Computed values

compound, symmetry, functional, result
CdPb₄Se₅, "I4/m, #87", GFN1-xTB (tight binding), unit-cell volume (Z = 2) 515.5 Å³; volume per atom 25.77 Å³
Zn₂Pt₂Ba, "I4/mmm, #139", DFT-r2SCAN, unit-cell volume (10 atoms) 209.0 Å³